Calculated properties

Rb3Ca2USe6 (space group C2/m, #12); r2SCAN+rVV10; net magnetic moment 0.00 μB/formula unit
LaSVO6 (space group C2/c); PBE+U (remark: another spin order may be lower); total spin moment per formula unit 2.00 μB